Task: estimate the HSE06 hybrid DFT result for α-arsenic(III) selenide.
Answer: theoretical minimum direct band gap 2.24 eV and theoretical E_gap with SO coupling 1.99 eV
In experiments on it, the band gap is 2.1 eV (crystalline). In experiments on As2Se3 (phase not stated), the smallest direct gap is 2.2 eV (single crystal, optical absorption and photoconduction).

Task: estimate the HSE06 hybrid DFT result for Mn1 S6 Ti2 Tl2 in C2/m.
Answer: theoretical minimum direct band gap 1.34 eV and theoretical E_gap with SO coupling 1.12 eV

Q: What does HSE06 hybrid DFT give for Mg32 S6 Se25 Te1 in P3m1?
A: The theoretical minimum direct band gap is 3.69 eV.

Q: What does HSE06 hybrid DFT give for sodium hexafluorotantalate in Fm-3m?
A: The theoretical minimum direct band gap is 8.69 eV, the theoretical E_gap with SO coupling is 8.54 eV and the theoretical minimum vertical band gap in the presence of SOC is 8.54 eV.

Q: What does HSE06 hybrid DFT give for Ge1 O8 Rb3 Tl3 in R-3m?
A: The theoretical minimum direct band gap is 2.17 eV, the theoretical E_gap with SO coupling is 2.06 eV and the theoretical minimum vertical band gap in the presence of SOC is 2.17 eV.

Q: What does HSE06 hybrid DFT give for K5PPo in P4/mmm?
A: The theoretical minimum direct band gap is 0.86 eV, the theoretical E_gap with SO coupling is 0.78 eV and the theoretical minimum vertical band gap in the presence of SOC is 0.84 eV.

Q: What does HSE06 hybrid DFT give for Li3 Pb2 S6 U1 in C2/m?
A: The theoretical minimum direct band gap is 2.06 eV.

Task: estimate the r2SCAN+rVV10 result for As1 S1 Se1 in C2/m.
Answer: theoretical minimum direct band gap 0.61 eV

Q: What does HSE06 hybrid DFT give for B12 Mg1 Si2 in Pnma?
A: The theoretical minimum direct band gap is 2.73 eV and the theoretical E_gap with SO coupling is 2.64 eV.

Task: estimate the HSE06 hybrid DFT result for Ba4Mn3CmO12 in C2/m.
Answer: theoretical minimum direct band gap 1.62 eV and theoretical E_gap with SO coupling 1.62 eV

Q: What does HSE06 hybrid DFT give for Fr3 Nb1 S3 Te1 in R3m?
A: The theoretical minimum direct band gap is 3.01 eV, the theoretical E_gap with SO coupling is 2.77 eV and the theoretical minimum vertical band gap in the presence of SOC is 2.82 eV.

Task: estimate the r2SCAN meta-GGA result for Ce1 Gd3 S6 in P21/m.
Answer: theoretical minimum direct band gap 0.57 eV

Q: What does HSE06 hybrid DFT give for Cl2 F2 Ni1 in P4/mbm?
A: The theoretical minimum direct band gap is 3.66 eV.

Task: estimate the HSE06 hybrid DFT result for Cd1 F6 Ni1 Rh1 in P-31c.
Answer: theoretical minimum direct band gap 2.79 eV

Q: What does HSE06 hybrid DFT give for C8H21Cl2NOPdS2 in P-1?
A: The theoretical minimum direct band gap is 3.98 eV and the theoretical E_gap with SO coupling is 3.97 eV.

Q: What does HSE06 hybrid DFT give for cobalt triphosphide skutterudite?
A: The theoretical minimum direct band gap is 0.57 eV, the theoretical E_gap with SO coupling is 0.16 eV and the theoretical minimum vertical band gap in the presence of SOC is 0.58 eV.
In experiments on it, the band gap is 0.43 eV (skutterudite, 298 K).